Computed values

GGA-PBEsol gives ScFeC2 (Amm2) (ε_biax = -0.8% in the (001) plane) a longest Sc–neighbour distance in the first coordination sphere of 2.792 angstrom and an out-of-plane strain ε⊥ for the (001) orientation of 0.671 %.